First-principles data

crystal  space group  method  remark  net moment per formula unit [μB]
cubic LiPd6Pt  Fm-3m  DFT-r2SCAN  the magnetic order is undecided  1.10
orthorhombic RbCe2S6  Immm  r2SCAN+rVV10  -  1.00
tetragonal HfCoNiSi2  I-4m2  DFT-PBEsol  -  0.38
Na4Mg5Al2SiP8  P1  HSEsol  -  0.00
cubic pyrochlore scandium pyrogermanate  -  DFT-r2SCAN  -  0.00
tetragonal La2MnAuC  P4/mmm  DFT-r2SCAN  -  0.00
CrMo3N4  Pm  DFT-r2SCAN  -  0.00
rhombohedral CuAl2SbO6  R3  r2SCAN+rVV10  -  0.00
MnCoNiIn  F-43m  DFT-r2SCAN  -  5.25
tetragonal LiB3  P4/mbm  DFT-r2SCAN  -  0.00
rhombohedral KSnP  R-3m  r2SCAN+rVV10  -  0.00
monoclinic Gd2ZnGa3  Cm  DFT-r2SCAN  -  15.26
orthorhombic Ba2CuZrN3  Cmcm  DFT-r2SCAN  the magnetic order is undecided  0.15
monoclinic La5Co4  C2/m  DFT-r2SCAN  -  0.00
orthorhombic RbScF4  Pmmn  DFT-r2SCAN  -  0.00
BaZnGe  P-6m2  DFT-r2SCAN  -  0.00
triclinic NdY3Mo8O30  P1  DFT-HSE06  4f moments left out  0.00
HfWAs4  Cm  r2SCAN+rVV10  -  0.00
tetragonal Fe5Ni4  I4/mmm  DFT-r2SCAN  -  17.03
Li3Mn5N8  R-3m  DFT-r2SCAN  -  14.00
hexagonal Sc2TiCO2  P63/mmc  DFT-r2SCAN  -  0.00
CaSc9ZrO15(BO3)  P63/m  DFT-r2SCAN  -  0.00
orthorhombic Zn2Ti3O8  Pmn21  DFT-r2SCAN  -  0.00
hexagonal YNi4B  P6/mmm  DFT-r2SCAN  -  0.00